First-principles data

crystal  space group  system  functional  remark  result
PbMgF6  R-3, #148  -  DFT-r2SCAN  -  highest polar LO phonon frequency 607 cm⁻¹
C6H12N5NaO5  P-1, #2  -  r²SCAN+rVV10  -  elastic constant C11 49.5 GPa; elastic constant C12 10.4 GPa; elastic constant C13 29.0 GPa; elastic constant C22 22.9 GPa; elastic constant C23 11.2 GPa; elastic constant C33 53.3 GPa
AuZn2Ga  P4/mmm  (110) surface, 7.4 Å film  DFT-HSE06  doubtful  density of states within about 0.2 eV of the Fermi energy 0.241 states/eV per atom
KCeO2  R-3m  -  r²SCAN+U shifted to the HSE06 gap  -  refractive index perpendicular to the c axis at 589 nm 1.93; refractive index n in the crystallographic c direction at λ = 589 nm 1.83
Ca4As3  Pbam, #55  -  r²SCAN+rVV10  -  electron effective mass 0.59 m₀
In7GaO12  C2/c, #15  Sn_In center, site 4e at 0 0.71 0.25  DFT-HSE06  -  (+/0) CTL above the VBM 2.63 eV; (+/0) CTL below the CBM 0.02 eV
Fe5Pt2Pd2Ni  P4mm, #99  (1 1 0) face, 5.6 Å film  HSE12  doubtful  DOS spin polarization near E_F -1.19 %
Ba3In2O6  I4/mmm, #139  La_Ba center, site 2a at 0 0 0  DFT-HSE06  -  (+/0) CTL above the VBM 2.09 eV; (+/0) CTL below the CBM 0.01 eV
Ti2FeNiIr2Ga2  P-4m2, #115  -  DFT-r2SCAN  -  V_zz(Ti) -0.65 ×10²¹ V/m²; EFG asymmetry parameter η at the Ti site 0.99; Ti quadrupolar coupling magnitude 3.89 MHz; highest Ti NQR frequency 0.746 MHz; V_zz(Fe) -0.08 ×10²¹ V/m²; EFG asymmetry parameter η at the Fe site 0.00
C4H6N2O7SSr  P-1, #2  -  r²SCAN+rVV10  -  ratio of bulk modulus to shear modulus 2.57; compressional wave velocity 4.47 km s⁻¹; shear sound velocity 2.26 km s⁻¹; average elastic wave velocity v_m 2.53 km s⁻¹; θ_Debye 341 K; glass limit of κ_lat 1.0 W/m·K
K2CdBr2F2  I4/mmm, #139  -  r²SCAN+rVV10  -  electron occupation of the 3p subshell per potassium atom 6.0; occupied K 3p band center relative to the valence band maximum -11.42 eV; electron occupation of the 4d subshell per cadmium atom 10; occupied Cd 4d band center relative to the valence band maximum -6.26 eV; electron occupation of the 4p subshell per bromine atom 5.7; occupied Br 4p band center relative to the valence band maximum -0.68 eV
CaF2  Fm-3m  vacancy of F next to a vacancy of F  DFT-r2SCAN  -  (2+/+) CTL above the VBM 5.29 eV; (+/0) CTL above the VBM 6.41 eV; (0/-) CTL above the VBM 7.39 eV
TeSe  I4/mmm  -  r²SCAN+rVV10  -  elastic constant C11 115 GPa; elastic constant C12 102 GPa; elastic constant C13 14.7 GPa; elastic constant C33 100 GPa; elastic constant C44 8.5 GPa; elastic constant C66 48.5 GPa
ScNbSi2  P2/c, #13  -  DFT-r2SCAN  -  average Sc Bader charge 1.43 e; average Nb Bader charge 0.85 e; average Si Bader charge -1.14 e
LaZnGeO  P4/nmm, #129  -  DFT-r2SCAN  -  unscreened plasma frequency 3.92 eV; rms Fermi velocity ⟨v_F²⟩^(1/2) 6.14 ×10⁵ m/s; ρλ 20.8 ×10⁻¹⁶ Ω m²; lowest Drude plasma frequency 1.09 eV; largest principal plasma frequency 4.74 eV; product of bulk resistivity and mean free path (ρ_0λ) along the optimal axis 14.4 ×10⁻¹⁶ Ω m²
Ba2FeBiO6  Fm-3m, #225  -  DFT-PBEsol  not the ground state  compression modulus 136 GPa
Sc2OCl3  C2/m, #12  -  r²SCAN+rVV10 shifted to the HSE06 gap  -  computed absorption onset energy minus bandgap 0.00 eV; photon energy hν at the 10 per micron onset of direct absorption 1.49 eV; direct optical absorption coefficient α at λ = 589 nm 36 per μm; photovoltaic efficiency limit of a 0.5 μm film from direct optical transitions 32.6 %
SrGeO3  P-1, #2  -  DD-RSH-CAM with spin-orbit coupling  -  computed bandgap difference (lowest direct − fundamental, DD-RSH-CAM) 0.00 eV
Sc2Mn2PbSi  Imma, #74  -  r²SCAN+rVV10  -  V/N 19.4 Å^3/atom
Sc2ZnAl3  Fmmm, #69  -  DFT-r2SCAN  -  elastic constant C11 133 GPa; elastic constant C12 46.8 GPa; elastic constant C13 46.4 GPa; elastic constant C22 201 GPa; elastic constant C23 46.3 GPa; elastic constant C33 202 GPa
scacchite (MnCl2)  -  -  r²SCAN with spin–orbit coupling  -  magnetic anisotropy constant K -0.47 MJ/m³; magnetocrystalline energy -0.20 meV per magnetic atom
CaMg(AsO4)F  C2/c  (11-1) surface, ending in Ca over O and, on the other side, ending in F over Mg  DFT-r2SCAN  -  γ_avg 0.92 J/m²; filled surface-state position with respect to the VB maximum 0.22 eV; mean direction-averaged surface stress (tensile positive) -0.4 N/m
monoclinic ZrO2  -  Y_Zr–Hf_Zr  PBE0  -  (+/0) CTL above the VBM 0.68 eV; (0/-) CTL above the VBM 0.86 eV
NbRuSi  P4/nmm, #129  -  DFT (LDA)  -  V/N 14.7 Å^3/atom